r²SCAN gives CaIr<sub>2</sub>ZnSi (calcium iridium zinc silicide) in P4/nmm, tetragonal a unit-cell volume (Z = 2) of 170.7 Å³.

GGA-PBE gives In<sub>3</sub>Al<sub>2</sub>GaN<sub>6</sub> (indium aluminum gallium nitride) in C2/m, monoclinic a unit-cell volume of 262.4 Å³ and a number of formula units Z of 2.